[MS0] NbWMo2Si8 in No. 123: unit cell volume (Z = 1) = 164.0 Å³, volume per atom = 13.66 Å³
[B3LYP] hexagonal dinickel phosphide: unit cell volume (Z = 3) = 101.5 Å³, volume per atom = 11.28 Å³
[r2SCAN meta-GGA] dititanium nitride (Ti2N) in No. 162: unit cell volume = 109.6 Å³, number of formula units Z = 3
[DFT (PBE)] GaMo4Te4Se4 in No. 216: unit cell volume = 1249 Å³, number of formula units Z = 4
[r²SCANh] Tl4Sr8PdNb10WO40 in No. 83: unit cell volume = 923.5 Å³, number of formula units Z = 1
[r²SCAN+rVV10] eta2-CuAl in C2/m: unit cell volume (Z = 10) = 271.8 Å³
[DFT (PBEsol)] yttrium niobate (YNbO4) in No. 141: unit cell volume = 344.6 Å³, number of atoms in the cell = 24, volume per atom = 14.36 Å³
[r2SCAN meta-GGA] Zr3C2 in No. 194: unit cell volume (Z = 2) = 158.8 Å³
[DFT (PBEsol)] Cu2HgGeTe4 in Fmm2: unit cell volume = 896.9 Å³, number of atoms in the cell = 32, volume per atom = 28.03 Å³
[DFT (PBEsol)] BaPtGe in No. 198: unit cell volume = 307.0 Å³, number of atoms in the cell = 12, volume per atom = 25.58 Å³
[SevenNet-0 (machine-learned potential)] LiAlTi2O6 in No. 123: unit cell volume (10 atoms) = 111.6 Å³
[r2SCAN meta-GGA] Sn4GeTe5 in No. 166: unit cell volume (hexagonal axes) = 934.0 Å³, number of atoms in the cell = 30